Computed values

[GGA-PBEsol] Ti2AuC [R-3m]: ΔHf = -0.72 eV per atom
[r²SCAN] Sc3Sb2Te [I4/mmm, tetragonal]: ΔHf = -1.20 eV per atom
[HSE] barium manganese tungsten oxide (BaMnWO6) [P312, trigonal]: largest local magnetic moment (spin contribution) = 2.765 μB
[r²SCAN] intermetallic Ti4WIr3 [I4/mmm, tetragonal]: average imaginary part of the interband relative permittivity (800–2500 nm) = 26
[HSE] CaMnInBr5 [C2/c]: largest sphere-integrated Mn moment magnitude = 4.44 μB
[r²SCAN] intermetallic Mg4AgIn5 [P4/mmm, tetragonal]: average Bader volume of Mg = 8.2 Å^3, average Bader volume of Ag = 20.4 Å^3, average Bader volume of In = 33.6 Å^3
[r²SCAN] BaIn2 [Imma]: average on-site force constant of Ba = 50 N/m, average on-site force constant of In = 66 N/m
[r²SCAN] NaLiB2N2H10 [P-1]: position of the strongest infrared absorption band = 2260 cm-1, intensity of the strongest infrared line = 928 km/mol, sum of IR intensities = 5599 km/mol, maximum polar LO phonon wavenumber = 3532 cm-1